Calculated properties

According to r2SCAN, Pd6AgAu [C2/m] has an elastic constant (C11) of 236 GPa, an elastic constant (C12) of 150 GPa, an elastic constant (C13) of 120 GPa, an elastic constant (C22) of 198 GPa, an elastic constant (C23) of 154 GPa and an elastic constant (C33) of 230 GPa.

According to r²SCAN+U, trigonal Sr$_3$CoTa$_2$O$_9$ [P-3m1] has an elastic constant (C11) of 264 GPa, an elastic constant (C12) of 108 GPa, an elastic constant (C13) of 103 GPa, an elastic constant (C33) of 283 GPa, an elastic constant (C44) of 72.2 GPa and an elastic constant (C14) of 4.1 GPa.

According to r2SCAN, monoclinic CdGeAsP [Cc] has an elastic constant (C44) of 47.3 GPa, an elastic constant (C55) of 47.2 GPa, an elastic constant (C66) of 26.2 GPa, an elastic constant (C15) of -0.9 GPa, an elastic constant (C25) of 1.1 GPa and an elastic constant (C35) of -1.0 GPa.

According to r²SCAN+rVV10, C6H20FeN14O8 [P-1] has an elastic constant (C44) of 12.0 GPa, an elastic constant (C55) of 3.4 GPa, an elastic constant (C66) of 5.8 GPa, an elastic constant (C14) of 2.8 GPa, an elastic constant (C15) of 0.5 GPa and an elastic constant (C16) of 0.6 GPa.

According to r2SCAN, Sc5Pd4Ga [P4/mmm] has an elastic constant (C11) of 157 GPa, an elastic constant (C12) of 91.7 GPa, an elastic constant (C13) of 90.6 GPa, an elastic constant (C33) of 155 GPa, an elastic constant (C44) of 48.3 GPa and an elastic constant (C66) of 49.7 GPa.

At the r2SCAN level, Cs2RuO4 [Pnma] shows an elastic constant (C11) of 45.0 GPa, an elastic constant (C12) of 15.3 GPa, an elastic constant (C13) of 15.1 GPa, an elastic constant (C22) of 34.7 GPa, an elastic constant (C23) of 15.5 GPa and an elastic constant (C33) of 36.2 GPa.

According to r²SCAN+rVV10, triclinic C$_8$H$_{10}$KNO$_6$S [P-1] has an elastic constant (C45) of -0.1 GPa, an elastic constant (C46) of -1.0 GPa and an elastic constant (C56) of 1.1 GPa.

At the r2SCAN level, orthorhombic Sr$_2$TaN$_3$ [Cmc2$_1$] shows an elastic constant (C44) of 54.9 GPa, an elastic constant (C55) of 47.2 GPa and an elastic constant (C66) of 19.2 GPa.